DFT results

r2SCAN+U+rVV10 gives a (011̄) slab of triclinic Mo₃Fe₂O₁₂ [P1̄] an E_surf of 0.41 J/m2.
r2SCAN+rVV10 predicts that a (110) slab of monoclinic C₆H₄Cl₃CsN₂O₃ [P2₁/m] (half a plane of H termination above 2 H, N, O, half a plane of H and OCl) has an E_surf of 0.20 J/m2.
DFT (r2SCAN) gives a (112) slab of orthorhombic Ga₂Pd₃La₂ [Cmcm] an E_surf of 0.95 J/m2.
r2SCAN+rVV10 gives the (0001) surface of AgBiP2Se6 [R-3] an E_surf of 0.14 J/m2.
DFT (r2SCAN) gives a (001) slab of monoclinic ZrAsO₄F [C2/m] (O termination above As) an E_surf of 0.81 J/m2.
DFT (r2SCAN) predicts that a (010) slab of monoclinic NbCa₇Si₂N₉ [P2₁/m] (half a plane of Ca termination above Ca, half a plane of Ca and 2 N) (remark: The ionisation energy lies outside the usual range, so it may be wrong) has an E_surf of 1.70 J/m2.
DFT (r2SCAN) predicts that a (112̄6) slab of rhombohedral Mg₂LuSbO₆ [R3] has an E_surf of 1.73 J/m2.
r2SCAN+SOC predicts that a (110) slab of orthorhombic Al₄PtCa [Cmcm] (4.0 Å film) has an E_surf of 1.31 J/m2.
r2SCAN+rVV10 gives the (102) surface of Ag2PbZnS4 [I-4] an E_surf of 0.55 J/m2.
DFT (r2SCAN) predicts that a (0001) slab of hexagonal NiLaP [P6₃/mmc] (half a plane of La termination above NiP) has an E_surf of 1.49 J/m2.
r2SCAN+rVV10 gives a (101) slab of monoclinic Bi₄Pb₇Se₁₃ [C2/m] an E_surf of 0.47 J/m2.
hybrid DFT (HSE06) gives a (110) slab of monoclinic Cu₂LaF₆ [C2/m] (7.4 Å film) (remark: doubtful: it includes the strain energy of another functional's geometry) an E_surf of 0.23 J/m2.
DFT (r2SCAN) predicts that a (101̄0) slab of hexagonal Lu₂NS [P6₃/mmc] has an E_surf of 1.30 J/m2.
DFT (r2SCAN) gives the (100) surface of BaTi2O5 [Pnma] an E_surf of 0.80 J/m2.
DFT (r2SCAN) gives a (111) slab of tetragonal SnAg₃Ge₄P₆ [I4̄2m] (remark: may be polar) an E_surf of 0.82 J/m2.
DFT (r2SCAN) predicts that a (101̄0) slab of C14 Zn₂Ti (Ti₂Zn termination above 2 Zn) has an E_surf of 1.72 J/m2.
r2SCAN+D3(BJ) gives a (010) slab of orthorhombic InBiO₃ [Pna2₁] (11.3 Å film) an E_surf of 1.15 J/m2.
DFT (r2SCAN) gives a (100) slab of B2 AuY [Pm3̄m] (half a plane of Au termination above Y) an E_surf of 1.25 J/m2.
DFT (r2SCAN) gives a (100) slab of tetragonal Co₄Mn₃Ge [P4/mmm] an E_surf of 2.22 J/m2.
DFT (r2SCAN) predicts that a (110) slab of tetragonal Ir₂GaO₆ [P4₂/mnm] has an E_surf of 1.54 J/m2.
hybrid DFT (HSE06) gives a (110) slab of tetragonal Al₂NiNb [P4/mmm] (10.1 Å film) (remark: doubtful: it includes the strain energy of another functional's geometry) an E_surf of 1.94 J/m2.
DFT (r2SCAN) gives a (101̄0) slab of hexagonal SnZnLa [P6₃/mmc] (half a plane of La termination above ZnSn) an E_surf of 1.28 J/m2.
DFT (r2SCAN) gives the (101) surface of GaAlN2 [I-42d] (ending in half a plane of N over Ga) an E_surf of 3.66 J/m2.
DFT-PBEsol gives a (110) slab of tetragonal NbTiCN [I4₁md] (4.6 Å film) an E_surf of 3.32 J/m2.